We ran r²SCAN on Sc₂GeO₅ [C2/c, no. 15] and found that its volume of the unit cell (Z = 12) is 1218 Å³.
We ran PET-OMat-S (machine-learned potential) on Fe₃Co₃Si₂ [R3m, no. 160] and found that its volume of the conventional unit cell (hexagonal axes, 24 atoms) is 266.3 Å³.
When SrNiSi₃ [Fmm2, no. 42] is calculated with r²SCAN, the volume of the unit cell (Z = 4) is 340.3 Å³ and the volume per atom is 17.01 Å³.
We ran HSE on RhTeS2 [C2/m] and found that its cell volume (Z = 2) is 166.9 Å³ and its volume per atom is 20.86 Å³.